## RhCo₂ (Immm)
MACE-MPA-0 (machine-learned potential) results
cell volume (6 atoms): 73.84 Å³
volume per atom: 12.31 Å³

## magnesium silicide (Mg₂Si) (Fm3̄m)
r2SCAN meta-GGA results
volume of the unit cell: 253.4 Å³
number of atoms in the cell: 12

## Co₃Cu₂Be₂Ga₂ (I4/mmm)
r2SCAN meta-GGA results
unit cell volume (Z = 2): 189.5 Å³

## TiRhPt₆BeSi (Imm2)
r2SCAN meta-GGA results
unit cell volume (20 atoms): 291.4 Å³

## Ni₂CuAl₄ (R3̄m)
MACE-MPA-0 (machine-learned potential) results
unit cell volume (hexagonal axes, Z = 3): 321.5 Å³

## InSnBi (F4̄3m)
r2SCAN meta-GGA results
cell volume V: 404.5 Å³
number of formula units Z: 4

## YZrNi₄Ga₂ (P6̄m2)
DFT (PBEsol) results
volume of the unit cell: 119.6 Å³
number of atoms in the cell: 8

## Gd2S3 (Pnma)
DFT (PBE) results
cell volume V (20 atoms): 446.8 Å³

## Fr₂SnO₃ (Cmcm)
r2SCAN meta-GGA results
volume of the unit cell (24 atoms): 541.7 Å³
volume per atom: 22.57 Å³

## ZrGe₃O₈ (P2/m)
DFT (PBE) results
unit cell volume: 129.5 Å³
number of atoms in the cell: 12

## YGaSnSi (P4/mmm)
r2SCAN+D3(BJ)-ATM results
unit cell volume (Z = 2): 166.6 Å³

## TlCdCrCl6 (P312)
DFT (PBEsol) results
unit cell volume (Z = 1): 248.0 Å³
volume per atom: 27.56 Å³

## MgB2C2 (Pnnm)
r2SCAN meta-GGA results
unit cell volume: 74.40 Å³
number of atoms in the cell: 10

## ordered HfS₀.₅Se₁.₅ (P3̄m1)
PET-OMat-S+D3(BJ) (machine-learned potential) results
volume of the unit cell: 284.2 Å³
number of atoms in the cell: 12
volume per atom: 23.68 Å³

## AsSbSTe₂ (Cm)
DFT (PBEsol) results
conventional cell volume: 530.6 Å³
number of atoms in the cell: 20

## SrW₂Ni (P2₁/m)
r2SCAN meta-GGA results
unit cell volume: 1088 Å³
number of formula units Z: 12